First-principles data

| compound | space group | theory | result |
|---|---|---|---|
| Hf3IrPd2Al3 | P-62m | r²SCAN | Hf 5d orbital occupancy per atom 2.9; mean energy of the filled hafnium 5d states measured from the Fermi level -2.54 eV; Ir 5d orbital occupancy per atom 8.1; mean energy of the filled iridium 5d states measured from the Fermi level -3.36 eV; Pd 4d orbital occupancy per atom 9.1; mean energy of the filled palladium 4d states measured from the Fermi level -4.20 eV |
| Sb$_2$Se$_3$ | No. 14 | r2SCAN+rVV10 | Sb 5s orbital occupancy per atom 1.8; DOS-weighted average of E − E$_{VBM}$ over occupied Sb 5s states -8.43 eV; Sb 5p orbital occupancy per atom 2.6; Se 4p orbital occupancy per atom 4.4; DOS-weighted average of E − E$_{VBM}$ over occupied Se 4p states -2.39 eV |
| AuFePt$_2$ | No. 166 | r²SCAN | Fe 3d orbital occupancy per atom 6.5; mean energy of the filled iron 3d states measured from the Fermi level -3.54 eV; Pt 5d orbital occupancy per atom 9.0; mean energy of the filled platinum 5d states measured from the Fermi level -3.52 eV; Au 5d orbital occupancy per atom 9.7; mean energy of the filled gold 5d states measured from the Fermi level -4.49 eV |
| Al$_3$Ce$_2$Ge$_4$ | No. 64 | r²SCAN | Ge 4s orbital occupancy per atom 1.3; mean energy of the filled germanium 4s states measured from the Fermi level -8.76 eV; Ge 4p orbital occupancy per atom 2.8; mean energy of the filled germanium 4p states measured from the Fermi level -3.23 eV |
| La11Ni4Sn6 | C2/m | r²SCAN | Sn 5s orbital occupancy per atom 1.4; mean energy of the filled tin 5s states measured from the Fermi level -7.05 eV; Sn 5p orbital occupancy per atom 3.0; mean energy of the filled tin 5p states measured from the Fermi level -1.63 eV |
| AgF$_6$PdTl | No. 102 | r²SCAN | Tl 6s orbital occupancy per atom 1.8; DOS-weighted average of E − E$_{VBM}$ over occupied Tl 6s states -1.99 eV; Tl 6p orbital occupancy per atom 0.4; DOS-weighted average of E − E$_{VBM}$ over occupied Tl 6p states -3.97 eV; Ag 4d orbital occupancy per atom 9.9; DOS-weighted average of E − E$_{VBM}$ over occupied Ag 4d states -1.22 eV |
| Cu$_3$La$_2$Zn$_5$ | No. 115 | r²SCAN | La 5d orbital occupancy per atom 2.7; mean energy of the filled lanthanum 5d states measured from the Fermi level -2.13 eV; La 4f orbital occupancy per atom 0.2; mean energy of the filled lanthanum 4f states measured from the Fermi level -1.55 eV; Cu 3d orbital occupancy per atom 9.8; mean energy of the filled copper 3d states measured from the Fermi level -3.11 eV |
| BeGa$_4$MnSe$_8$ | No. 81 | r²SCAN | Mn 3d orbital occupancy per atom 5.3; DOS-weighted average of E − E$_{VBM}$ over occupied Mn 3d states -2.50 eV; Ga 4s orbital occupancy per atom 1.0; DOS-weighted average of E − E$_{VBM}$ over occupied Ga 4s states -7.04 eV; Ga 4p orbital occupancy per atom 1.7; Se 4p orbital occupancy per atom 4.5 |
| Rb3NaCa2F9 | P-3m1 | r²SCAN | Rb 4p orbital occupancy per atom 6.0; mean energy of the filled rubidium 4p states measured from the Fermi level -7.02 eV; F 2p orbital occupancy per atom 5.7; mean energy of the filled fluorine 2p states measured from the Fermi level -0.76 eV |
| GaInLa | No. 74 | r²SCAN | In 5p orbital occupancy per atom 2.2; mean energy of the filled indium 5p states measured from the Fermi level -2.12 eV; Ga 4s orbital occupancy per atom 1.0; mean energy of the filled gallium 4s states measured from the Fermi level -6.67 eV; Ga 4p orbital occupancy per atom 2.2; mean energy of the filled gallium 4p states measured from the Fermi level -2.30 eV |
| CoPt$_2$Sc$_4$Zn | No. 166 | r²SCAN | Zn 3d orbital occupancy per atom 9.9; mean energy of the filled zinc 3d states measured from the Fermi level -7.52 eV |
| C$_{14}$H$_8$Br$_6$ | No. 2 | r2SCAN+rVV10 | C 2p orbital occupancy per atom 3.0; H 1s orbital occupancy per atom 0.7; DOS-weighted average of E − E$_{VBM}$ over occupied H 1s states -6.05 eV; Br 4p orbital occupancy per atom 5.1; DOS-weighted average of E − E$_{VBM}$ over occupied Br 4p states -2.39 eV |